DFT results

SnGe [F-43m] | DFT-r2SCAN | reflectivity for light of wavelength 450 nm: 44 % | reflectivity for light of wavelength 550 nm: 41 % | reflectivity for light of wavelength 633 nm: 45 % | reflectivity for light of wavelength 650 nm: 46 %
Cl₆CuMn₂ [C2/m] | r²SCAN+U+rVV10 | Weiss constant θ: -123 K
Ba₃NbO₉Ti₂ [P3̄m1] | r²SCAN+U | maximum spin moment within an atomic sphere: 0.22 μB
Zr6MoPd [I4/mmm] | DFT-r2SCAN | stiffness coefficient c11: 167 GPa | stiffness coefficient c12: 96.1 GPa | stiffness coefficient c13: 84.9 GPa | stiffness coefficient c33: 143 GPa | stiffness coefficient c44: 43.4 GPa | stiffness coefficient c66: 56.1 GPa
AlCo₂Ir₂V₂Zn [P4̄m2] | DFT-r2SCAN | resistivity–mean free path product along the worst axis: 27.9 ×10⁻¹⁶ Ω m²
CN₂O₂Y₂ [P3̄m1] | GW (G0W0 from r²SCAN) | calculated E_g^dir: 5.95 eV | Z(VBM): 0.79 | quasiparticle residue at the bottom of the conduction band: 0.85 | calculated band gap including spin-orbit coupling: 5.92 eV | calculated minimum vertical band gap in the presence of SOC: 5.94 eV
Cr₂GaSe₈V₂ [Imm2] | DFT-HSE06 | calculated band gap E_g: 0.25 eV
CuPd₄Sc₃ [R3̄m] | DFT-r2SCAN | PDOS(E_F) of scandium 3d orbitals per eV per atom of Sc: 0.83 | PDOS(E_F) of palladium 4d orbitals per eV per atom of Pd: 0.19 | PDOS(E_F) of copper 3d orbitals per eV per atom of Cu: 0.13
RhSi [Pnma] | DFT-r2SCAN | mean Bader effective charge Q_B of Rh: -0.80 e | mean Bader effective charge Q_B of Si: 0.80 e
FeMnNi [I4mm] | DFT-PBEsol (remark: doubtful) | lowest q = 0 optical phonon frequency ν_opt (minus sign if imaginary): 191.7 cm⁻¹
Sr2CaS3 [Immm] | r²SCAN+rVV10 | electron band mass: 0.42 m₀
C₂Sc₂W [C2/c] | DFT-r2SCAN | interband imaginary permittivity ε″ at 0.5 eV: 45 | interband imaginary permittivity ε″ at 0.75 eV: 31 | interband imaginary permittivity ε″ at 1 eV: 25 | interband imaginary permittivity ε″ at 1.25 eV: 20 | interband imaginary permittivity ε″ at 1.5 eV: 16 | interband imaginary permittivity ε″ at 2 eV: 10
Ge2Bi2Se5, sheet, +1% biaxial strain in its plane | GW (G0W0 from PBEsol) (remark: doubtful: the cell may not be fully relaxed) | calculated band gap E_g: 0.83 eV
Ga₂SSb₂Se₅ [P3̄m1] | PBEsol+D3(BJ) | density of states within about 0.2 eV of the Fermi energy: 0.176 states/eV per atom
Ca₂In₂S₅ [P3̄m1] | r²SCAN+rVV10 | stiffness coefficient c11: 83.3 GPa | stiffness coefficient c12: 37.4 GPa | stiffness coefficient c13: 24.5 GPa | stiffness coefficient c33: 56.3 GPa | stiffness coefficient c44: 12.1 GPa | stiffness coefficient c14: 3.0 GPa
Cs₂F₆KV [R3̄m] | r²SCAN+U | V_zz(Cs): 0.63 ×10²¹ V/m² | asymmetry parameter η of the Cs EFG tensor: 0.00 | absolute value of the nuclear quadrupole coupling constant of cesium: 0.052 MHz | highest nuclear quadrupole resonance frequency of cesium: 0.011 MHz | V_zz(K): -0.056 ×10²¹ V/m² | asymmetry parameter η of the K EFG tensor: 0.00
GeIn₂Se [I4̄2d] | G0W0 from HSE06 with spin-orbit coupling | E_inv (G0W0, negative for inverted bands): 0.49 eV | energy margin of the class assignment at the G0W0 level: 0.49 eV
AuCaGa₆ [P4/mmm] | DFT-r2SCAN | cell parameter a: 4.410 Å | lattice constant c: 8.032 Å | D_calc: 6.968 g/cm3 | mean nearest-neighbour distance: 2.651 Å | minimum first-shell distance around Ca: 3.346 Å | maximum first-shell bond length around calcium: 3.395 Å
AlSiTe₃ [R3̄] | AFQMC on cohesion (with the RPA's size correction) | E_coh (AFQMC): 3.45 eV/atom | ratio of the correlation contribution to the total cohesive energy: 50 %
scheelite-type NaO₄Re, T/K = 300 | DFT-r2SCAN | a-axis lattice thermal conductivity of a single 100 nm grain: 0.87 W m⁻¹ K⁻¹ | intragrain lattice thermal conductivity along b for a grain size of 100 nm: 0.87 W m⁻¹ K⁻¹ | phonon thermal conductivity in the c direction inside one 100 nm grain: 0.79 W m⁻¹ K⁻¹
Cu₃O₄Ra [Cmmm] | r²SCAN+U | E_above_hull: 0.0 meV atom⁻¹ | D_calc: 6.30 g/cm3 | formation energy with SOC: -1.307 eV/atom
RuW on amorphous HfO2 | DFT-r2SCAN (remark: a learned potential made the glass; this method failed a lab check: effective work function on HfO₂) | Φ_m,eff: 4.092 eV
FeMnO₆Sb [P4₂nm], T/K = 600 | r²SCAN+U | a-axis lattice thermal conductivity of a single 100 nm grain: 7.2 W m⁻¹ K⁻¹ | intragrain lattice thermal conductivity along b for a grain size of 100 nm: 7.2 W m⁻¹ K⁻¹ | phonon thermal conductivity in the c direction inside one 100 nm grain: 7.7 W m⁻¹ K⁻¹
CsPaCl14 [P1] | r²SCAN+rVV10 | average Bader volume of Cs: 40.3 Å3 | average Bader volume of Pa: 17.6 Å3 | average Bader volume of Cl: 29.6 Å3